Simulation summary

Task: estimate the r2SCAN+U result for Sr4CoMn2O9 (P1).
Answer: magnetisation 0.056 T

Q: What does r2SCAN+rVV10 give for RbNpSe2 (R-3m)?
A: The magnetisation is 0.36 T.

Q: What does r²SCAN give for Hf3Co2Ir (P4/mmm)?
A: The magnetisation is 0.30 T and the spin polarisation at Fermi level is 42 %.

Task: estimate the r2SCAN+rVV10 result for Na2CeAcS4 (P2/m).
Answer: magnetisation 0.057 T

Q: What does r²SCAN give for HfV4B2 (Cmmm)?
A: The magnetisation is 0.002 T and the spin polarisation at Fermi level is 0.0 %.

Q: What does r²SCAN give for La4RhGa (C2/c)?
A: The magnetisation is 0.018 T and the spin polarisation at Fermi level is -6 %.

Q: What does r²SCAN give for Pd13Ag3 (Amm2)?
A: The magnetisation is 0.16 T and the spin polarisation at Fermi level is -47 %.

Q: What does r²SCAN give for Sc2PtGe2 (C2/m)?
A: The magnetisation is 0.031 T and the spin polarisation at Fermi level is 21 %.

Q: What does r²SCAN give for NiPd2Pt5 (I4/mmm)?
A: The magnetisation is 0.22 T and the spin polarisation at Fermi level is -11 %.

Q: What does r²SCAN give for Sc6MgFe2 (Immm)?
A: The magnetisation is 0.11 T and the spin polarisation at Fermi level is -12 %.

Q: What does r²SCAN give for Eu2SiO3Cl2 (I4/m)?
A: The magnetisation is 1.11 T.

Task: estimate the r2SCAN+U result for BaCuCrF7 (Cc).
Answer: magnetisation 0.18 T

Task: estimate the r2SCAN+rVV10 result for Rb2PuBr4 (C2/m).
Answer: magnetisation 0.28 T and spin polarisation at Fermi level 100 %

Q: What does r²SCAN give for K3Pu2TiS6 (C2/m)?
A: The magnetisation is 0.42 T.

Q: What does r²SCAN give for RbEuO2 (R-3m)?
A: The magnetisation is 0.97 T.

Task: estimate the r2SCAN+rVV10 result for RbPu2S6 (Immm).
Answer: magnetisation 0.47 T and spin polarisation at Fermi level 100 %

Q: What does r²SCAN give for Mn3Cr9S16 (R3m)?
A: The magnetisation is 0.75 T and the spin polarisation at Fermi level is 100 %.

Q: What does r²SCAN give for Na3Zn2PdO6 (C2/m)?
A: The magnetisation is 0.091 T and the spin polarisation at Fermi level is -99 %.

Q: What does r²SCAN give for Mg2TcGa3 (R-3m)?
A: The magnetisation is 0.037 T and the spin polarisation at Fermi level is 19 %.

Q: What does r²SCAN give for FeCo2Pt9 (P4/mmm)?
A: The magnetisation is 0.73 T and the spin polarisation at Fermi level is -8 %.

Task: estimate the r²SCAN result for MoFe2Ni (P4/mmm).
Answer: magnetisation 0.53 T and spin polarisation at Fermi level -20 %

Task: estimate the r2SCAN+U result for LaUTiO6 (P-31c).
Answer: magnetisation 0.088 T

Task: estimate the r2SCAN+U result for LiIn2NpBr6 (P21/c).
Answer: magnetisation 0.14 T

Q: What does r²SCAN give for Y5Cu2Au (I4/mcm)?
A: The magnetisation is 0.091 T and the spin polarisation at Fermi level is -14 %.